| Formula | Symmetry | Functional | Result |
|---|---|---|---|
| rhombohedral Pt₂PdBa | R-3m | r²SCAN | electronic density of states N(EF) with SO coupling 0.62 per eV per atom |
| orthorhombic GaIn₂Mg₄ | Immm | r²SCAN | number of 4p electrons per gallium atom in filled states 3.5; Ga 4p-band center vs. EF (occupied states) -2.37 eV |